Calculated properties

Q: What does r2SCAN give for Cu2ZnIn (Pnma)?
A: The total magnetic moment per formula unit is 0.00 μB.

Q: What does r2SCAN+rVV10 give for Bi$_{8}$Ge$_{7}$NbTe$_{20}$ (Cm, #8) (remark: the magnetic order is undecided)?
A: The total magnetic moment per formula unit is 3.00 μB.

Task: estimate the r2SCAN result for AlCoMgO$_{4}$ (Imma, #74).
Answer: total magnetic moment per formula unit 0.00 μB

Q: What does LDA give for UPdAs2 (P4/nmm) (remark: another spin order may be lower)?
A: The total magnetic moment per formula unit is 1.09 μB.